{"formula": "BiSbCl6", "sg": "P1", "xc": "r²SCAN+rVV10", "Bi 6s PDOS per atom integrated over occupied states": 1.9, "centre of gravity of the occupied Bi 6s states with respect to the top of the valence band [eV]": -9.27, "Bi 6p PDOS per atom integrated over occupied states": 1.8, "Sb 5s PDOS per atom integrated over occupied states": 1.9, "centre of gravity of the occupied Sb 5s states with respect to the top of the valence band [eV]": -7.01, "Sb 5p PDOS per atom integrated over occupied states": 2.0}
{"formula": "Cs3Sc2ThTe6", "sg": "C2/m", "xc": "r²SCAN+rVV10", "average Bader volume of Cs [Å^3]": 38.9, "average Bader volume of Sc [Å^3]": 12.6, "average Bader volume of Th [Å^3]": 24.5, "average Bader volume of Te [Å^3]": 46.3}
{"formula": "amorphous Te0.75In0.17Se0.08", "xc": "r²SCAN+rVV10", "remark": "a learned potential made the glass; its conductivities tend to be high", "minimum thermal conductivity κ_min at 300 K from the Cahill model [W m⁻¹ K⁻¹]": 0.24, "Cahill–Pohl κ_min(T → ∞) [W m⁻¹ K⁻¹]": 0.24, "longitudinal wave velocity [km s⁻¹]": 2.24, "transverse acoustic velocity [km s⁻¹]": 1.22}
{"formula": "CaLaSn", "sg": "I4/mmm", "xc": "r2SCAN meta-GGA", "Ca 3d PDOS at EF (states/eV/Ca atom)": 0.066, "La 5d PDOS at EF (states/eV/La atom)": 0.49, "La 4f PDOS at EF (states/eV/La atom)": 0.026, "Sn 5s PDOS at EF (states/eV/Sn atom)": 0.003, "Sn 5p PDOS at EF (states/eV/Sn atom)": 0.15}
{"formula": "YSc2Rh3", "sg": "P4/mmm", "xc": "r²SCAN+D3(BJ)", "DOS within ~0.4 eV of EF [states/eV per atom]": 0.403}
{"formula": "SrIrO6I", "sg": "P312", "xc": "DD-RSH-CAM", "calculated min. direct gap [eV]": 4.279}
{"formula": "CeGdO2S", "sg": "P3m1", "xc": "HSE06 hybrid DFT", "calculated band gap [eV]": 2.73}
{"formula": "NaPr(SeO4)2", "sg": "P-1", "case": "vacancy on the O sublattice, Wyck. 2i, x/a = 0.44, y/b = 0.41, z/c = 0.18", "xc": "r²SCAN with HSE06 band edges", "remark": "further charges may be stable; 4f levels left out", "trap level Et − Ev (+1/0) [eV]": 1.37, "trap depth Ec − Et (+1/0) [eV]": 4.41}
{"formula": "CdVO3F", "sg": "P2_1/m", "xc": "r2SCAN meta-GGA", "energy above the hull (EAH) [meV per atom]": 22, "cohesive energy [eV/atom]": 4.85, "density [g/cc]": 5.14}
{"formula": "Mn3PdP2", "sg": "Pmc2_1", "xc": "r2SCAN meta-GGA", "shear modulus of elasticity [GPa]": 49.8, "modulus of elasticity in tension [GPa]": 127, "Poisson's ratio ν": 0.28, "density [g/cc]": 6.51, "bulk modulus B [GPa]": 95.1, "universal anisotropy index A^U": 0.05}
{"formula": "Ag2HgSI2", "sg": "Cmc2_1", "xc": "r²SCAN+rVV10 and r²SCAN", "remark": "signs depend on the cell's orientation", "e15 [C m⁻²]": 0.04, "e24 [C m⁻²]": 0.09, "e31 [C m⁻²]": 0.03, "e32 [C m⁻²]": 0.06, "e33 [C m⁻²]": -0.30}
{"formula": "Ba8PtAu3", "sg": "C222", "xc": "r2SCAN meta-GGA", "elastic constant C11 [GPa]": 24.3, "elastic constant C12 [GPa]": 8.4, "elastic constant C13 [GPa]": 11.8, "elastic constant C22 [GPa]": 20.9, "elastic constant C23 [GPa]": 8.7, "elastic constant C33 [GPa]": 31.0}
{"formula": "Ni3Pt4Cu", "sg": "Pmma", "xc": "r2SCAN meta-GGA", "magnetization M [μB/atom]": 0.51}
{"formula": "orthorhombic LaYO3", "sg": "Pnma", "case": "interstitial La", "xc": "DD-RSH-CAM", "trap level Et − Ev (+3/+2) [eV]": 4.98, "trap depth Ec − Et (+3/+2) [eV]": 2.65, "trap level Et − Ev (0/-1) [eV]": 5.42, "trap depth Ec − Et (0/-1) [eV]": 2.22, "trap level Et − Ev (-1/-3) [eV]": 6.08, "trap depth Ec − Et (-1/-3) [eV]": 1.56}
{"formula": "MnNiRh2", "sg": "I-4m2", "xc": "r2SCAN meta-GGA", "magnetization M [μB/atom]": 0.00}
{"formula": "CrFeNi2", "sg": "P4/mmm", "xc": "r2SCAN meta-GGA", "volume [Å3/atom]": 11.4}
{"formula": "Y2MgIrO6", "sg": "P2_1/c", "xc": "r2SCAN meta-GGA", "elastic constant C46 [GPa]": -3.7}
{"formula": "Rb2Hg3Se4", "sg": "Ibam", "xc": "r²SCAN+rVV10", "energy above the hull (EAH) [meV per atom]": 0.0, "cohesive energy [eV/atom]": 2.35, "density [g/cc]": 6.64, "E_form (SOC) [eV/atom]": -0.721}
{"formula": "BaAlSiH", "sg": "P3m1", "xc": "HSE06 + SOC", "intrinsic Saa(600 K) [uV/K]": -407, "intrinsic Saa(900 K) [uV/K]": -299, "thermopower S (undoped, c direction, 600 K) [uV/K]": -236, "thermopower S (undoped, c direction, 900 K) [uV/K]": -226}
{"formula": "Ag3Al5", "sg": "Cm", "case": "(001) in-plane biaxial strain of +2%", "xc": "HSE06 hybrid DFT", "DOS within ~0.2 eV of EF [states/eV per atom]": 0.265, "E_strain [meV per atom]": 4.028, "average in-plane normal stress (+ tensile, − compressive) [GPa]": 1.350}
{"formula": "Au2CuIn", "sg": "Fm-3m", "xc": "HSE06 hybrid DFT", "remark": "doubtful: it includes the strain energy of another functional's geometry", "total-energy difference E − E_Pmmn [meV per atom]": 10.35}
{"formula": "YCo2SiP", "sg": "I4mm", "xc": "r2SCAN meta-GGA", "bare Drude plasma energy [eV]": 4.48, "lowest unscreened intraband plasma energy over electric-field directions [eV]": 3.89, "lowest plasmon energy [eV]": 18.56, "αs (opaque sample) [%]": 49, "VLT (10 nm film) [%]": 39, "energy width ΔE of the hyperbolic window [eV]": 0.00}
{"formula": "IrSb2", "sg": "P2_1/c", "case": "N incorporated on the Sb sublattice, Wyckoff 4e, x = 0.16, y = 0.64, z = 0.32", "xc": "r²SCAN with HSE06 band edges", "remark": "further charges may be stable", "number of unpaired electrons in the +2 charge state": 0.00, "number of unpaired electrons in the +1 charge state": 1, "number of unpaired electrons in the 0 charge state": 0.00, "number of unpaired electrons in the -2 charge state": 0.00}
{"formula": "Sc6RuTe2", "sg": "P-62m", "xc": "MACE-MPA-0 (machine-learned potential)", "volume [Å3/atom]": 22.4}